Calculated properties

stannic selenide (space group I-42d)
functional: PET-OMat-S (machine-learned potential)
unit cell volume (12 atoms): 414.8 Å³

Hf4InC2P (space group P-6m2)
functional: r²SCAN
unit cell volume (8 atoms): 131.3 Å³
volume per atom: 16.41 Å³

CsRbSeO4 (space group P3m1)
functional: r²SCAN
cell volume V (14 atoms): 293.6 Å³
volume per atom: 20.97 Å³

Cs6K2Zr4Ti12O35Te (space group P1)
functional: r²SCAN
conventional cell volume: 1085 Å³
number of formula units Z: 1

CaAg (space group Cmcm)
functional: GGA-PBEsol
volume of the unit cell (8 atoms): 207.2 Å³

EuNiSi2 (space group Cmcm)
functional: GGA-PBEsol
remark: not the ground state
cell volume (16 atoms): 265.8 Å³

carborundum (space group Cm)
functional: AM05
volume of the unit cell: 126.1 Å³
number of formula units Z: 6
volume per atom: 10.51 Å³

LaSb2O4I (space group P4/mmm)
functional: DFT-LDA
volume of the unit cell: 139.1 Å³
number of atoms in the cell: 8

NaYTe4O10 (space group P42/nbc)
functional: rVV10
unit cell volume (Z = 4): 1108 Å³
volume per atom: 17.31 Å³

CdZnSSe (space group Pmm2)
functional: GGA-PBEsol
unit-cell volume (4 atoms): 93.91 Å³

InGaAl2P4 (space group P-42m)
functional: GGA-PBE
unit-cell volume: 177.0 Å³
number of formula units Z: 1

Ti3Se2O4 (space group C2)
functional: GGA-PBE
unit cell volume: 455.1 Å³
number of formula units Z: 2
volume per atom: 25.28 Å³